DFT results

crystal	symmetry	method	remark	Pugh's ductility index (B/G)	longitudinal speed of sound [km s⁻¹]	S-wave velocity VS [km s⁻¹]	mean sound velocity vm [km s⁻¹]	θD [K]	minimum lattice thermal conductivity κ_min [W/(m K)]
orthorhombic ThCrB4	Pbam	DFT (r2SCAN)	metallic, and in good metals electrons carry most of the heat	1.14	7.42	4.72	5.19	700	1.9
trigonal Sc3RhIr2	P-3m1	DFT (r2SCAN)	metallic, and in good metals electrons carry most of the heat	2.40	5.05	2.61	2.92	341	0.88
monoclinic CoAl4B2O10	P21/c	r²SCAN+U	-	1.58	10.2	6.00	6.65	976	3.0
CdGaON	Pca21	DFT (r2SCAN)	-	2.79	5.78	2.85	3.20	400	1.1